Simulation summary

compound; symmetry; method; result
CuAu-ordered GaAlAs2; P-4m2; DFT-r2SCAN; conventional cell volume (4 atoms) 91.28 Å³
double perovskite Ba2CoMoO6; -; DFT-PBEsol; "conventional cell volume (Z = 4) 511.7 Å³; volume per atom 12.79 Å³"
Zn8N4H3F; C222, #21; PET-MAD-S 1.6 (machine-learned potential); "conventional cell volume 334.2 Å³; number of atoms in the cell 32; volume per atom 10.44 Å³"
bismuth lead tin oxide (Bi2PbSnO6); R3, #146; MACE-MPA-0 (machine-learned potential); "conventional cell volume (hexagonal axes) 491.7 Å³; number of atoms in the cell 30"